Computed values

Calculations on wurtzite-kesterite copper zinc silicon sulfide (+1.5% biaxial strain parallel to (001)) with r²SCAN yield a longest Si bond length in the first coordination shell of 2.158 Å and a strain perpendicular to the (001) plane of -1.196 %. With HSE06+D3, we obtain for silicon diselenide in Ibam (6 GPa) a longest Si bond length in the first coordination shell of 2.252 Å and a volumetric change of -25.09 %. With GGA-PBEsol, we obtain for GeSi2 in Imma (-3% biaxial strain parallel to (001)) a longest Si bond length in the first coordination shell of 2.369 Å and a strain perpendicular to the (001) plane of 2.312 %. Calculations on orthorhombic CoMnSi in Pnma (under uniaxial strain of -1% in the [010] direction) with r²SCAN yield a longest Si bond length in the first coordination shell of 2.563 Å and a mean lateral strain ε_lat of 0.277 %.